First-principles data

SnSe(010) [Cmcm]/Sc2O2S(0001) by r2SCAN+rVV10 with HSE06 band edges => valence band discontinuity ΔEv (positive if higher in the film) 1.40 eV, conduction band discontinuity ΔEc (positive if higher in the film) -1.35 eV
Ca3Ga2Sn2SiO12 (I41/acd), at 600 K by r2SCAN => lattice component of thermal conductivity (κl) 3.3 W/mK, κL (isotopically pure) 3.3 W/mK, lattice thermal conductivity κL for 100 nm grains 2.6 W/mK, lattice component of thermal diffusivity 1.1 mm²/s, isochoric volumetric heat capacity 3.12 MJ/(m³ K), specific-heat-weighted anharmonic phonon linewidth in percent of frequency 2.8
B2 FeCo (Pm-3m), double counting: fixed, bands: r2scan, kelvin: 600 by r2SCAN+DMFT at 600 K with a fixed double counting => spectral weight on magnetic ions normalised to the total at the poorer edge of the DMFT energy gap, assigned 0 if there is no gap or a broad band sets it 0.00 %
HfVFe4 (F-43m) by r2SCAN => abs. cross section per particle volume (small sphere in water, 400–700 nm) 13 μm²/μm³, abs. cross section per particle volume (small sphere in water, 700–1350 nm) 3.5 μm²/μm³